DFT-r2SCAN predicts that V2Ba4O8Te (Cc) has a total spin moment of 0.00 μB/formula unit.